Computed values

[r2SCAN+rVV10] ReO3Cl (P21/c, #14): mean Re Bader volume = 11.5 Å3, mean O Bader volume = 16.3 Å3, mean Cl Bader volume = 28.8 Å3
[r2SCAN] Cs2Ge4O7 (P-3m1, #164): mean Cs Bader volume = 32.7 Å3, mean Ge Bader volume = 15.6 Å3, mean O Bader volume = 16.3 Å3
[r2SCAN+rVV10] Rb3MgCd2Br9 (P-3m1, #164): mean Rb Bader volume = 30.6 Å3, mean Mg Bader volume = 5.8 Å3, mean Cd Bader volume = 16.2 Å3, mean Br Bader volume = 38.2 Å3
[r2SCAN] KFeRhSe3 (P-1): mean K Bader volume = 21.8 Å3, mean Fe Bader volume = 12.5 Å3, mean Rh Bader volume = 15.7 Å3, mean Se Bader volume = 29.9 Å3
[r2SCAN+rVV10] Li2UI6 (P-31c, #163): mean Li Bader volume = 4.2 Å3, mean U Bader volume = 21.6 Å3, mean I Bader volume = 49.1 Å3
[r2SCAN] HfTi2Zn3 (P-3m1, #164): mean Hf Bader volume = 16.1 Å3, mean Ti Bader volume = 12.4 Å3, mean Zn Bader volume = 18.5 Å3
[r2SCAN] Y2Nb4Al3N3 (C2/c): mean Y Bader volume = 14.8 Å3, mean Nb Bader volume = 15.7 Å3, mean Al Bader volume = 20.5 Å3, mean N Bader volume = 11.3 Å3
[r2SCAN+U+rVV10] Cs3Mo2I9 (P63/mmc, #194): mean Cs Bader volume = 40.2 Å3, mean Mo Bader volume = 16.8 Å3, mean I Bader volume = 47.5 Å3
[r2SCAN+U] Hg3NpSe2Cl6 (C2/m, #12): mean Hg Bader volume = 27.2 Å3, mean Np Bader volume = 18.2 Å3, mean Se Bader volume = 28.6 Å3, mean Cl Bader volume = 31.9 Å3
[r2SCAN] Fe6Ge2B (P-62m, #189): mean Fe Bader volume = 10.7 Å3, mean Ge Bader volume = 14.8 Å3, mean B Bader volume = 8.5 Å3
[r2SCAN] La3Ru2Ga4 (C2/m, #12): mean La Bader volume = 23.2 Å3, mean Ru Bader volume = 22.2 Å3, mean Ga Bader volume = 21.6 Å3
[r2SCAN+rVV10] Ga4SnSe7 (Pmn21, #31): mean Ga Bader volume = 14.3 Å3, mean Sn Bader volume = 31.9 Å3, mean Se Bader volume = 32.5 Å3
[r2SCAN+rVV10] SeF (P1, #1): mean Se Bader volume = 24.7 Å3, mean F Bader volume = 14.7 Å3
[r2SCAN] La2Rh6GeB (Pmmn, #59): mean La Bader volume = 19.6 Å3, mean Rh Bader volume = 18.7 Å3, mean Ge Bader volume = 13.8 Å3, mean B Bader volume = 6.5 Å3
[r2SCAN] HfPt4Zn2In (P4/mmm, #123): mean Hf Bader volume = 11.9 Å3, mean Pt Bader volume = 20.2 Å3, mean Zn Bader volume = 11.3 Å3, mean In Bader volume = 13.7 Å3
[r2SCAN] Y3Mg3IrCuZn (P-6, #174): mean Y Bader volume = 17.6 Å3, mean Mg Bader volume = 8.7 Å3, mean Ir Bader volume = 40.4 Å3, mean Cu Bader volume = 39.0 Å3, mean Zn Bader volume = 36.2 Å3